First-principles data

We ran Stillinger-Weber (force field) on Cd3 Hg1 Se3 Te1 (space group P3m1, No. 156) and found that its lowest optical phonon at the zone centre (negative if imaginary) is 36.62 cm⁻¹. We ran PET-OMAD-S (machine-learned potential) on Al1 Ga1 In2 P4 (space group Pm, No. 6) (-2% strain applied along the [010] axis) and found that its lowest optical phonon at the zone centre (negative if imaginary) is 48.11 cm⁻¹. When Au1 Ga6 La1 (space group P4/mmm, No. 123) (+1% isotropic strain within the (100) plane) is calculated with HSE06 hybrid DFT, the lowest optical phonon at the zone centre (negative if imaginary) is 45.55 cm⁻¹. We ran PET-OMat-S (machine-learned potential) on tetragonal YSi2 and found that its lowest optical phonon at the zone centre (negative if imaginary) is 95.56 cm⁻¹.